Calculated properties

Within DFT (r2SCAN), LiCo3Rh4 in #139 is found to have a crystal density of 9.69 g cm⁻³, a formation energy with respect to competing phases of 25 meV atom⁻¹, an E_coh of 4.74 eV per atom and a N(EF) of 0.68 per eV per atom.
Within DFT (r2SCAN), Mg2RuH6 in I4/m is found to have a formation energy with respect to competing phases of -95 meV atom⁻¹.